Computed values

r2SCAN50 run on CsAu3Te2 (space group P-3m1) finished: calculated electronic band gap = 5.03 eV
r2SCAN+rVV10 run on orthorhombic Ba3Bi2O (space group Cmcm) finished: heat of formation = -1.66 eV atom⁻¹